Calculations on CoNiAs2 (P-3m1) with SevenNet-l3i5 (machine-learned potential) yield a unit-cell volume of 56.55 Å³ and a number of formula units Z of 1.
With r2SCAN, we obtain for monoclinic Pd7Au5 (C2/m) a unit-cell volume (24 atoms) of 384.5 Å³ and a volume per atom of 16.02 Å³.
Calculations on orthorhombic CsTlBr2 (Amm2) with r2SCAN+rVV10 yield a unit-cell volume of 305.4 Å³ and a number of atoms in the cell of 8.
With LDA, we obtain for BaCa3O4 (Cmmm) a unit-cell volume of 239.3 Å³ and a number of formula units Z of 2.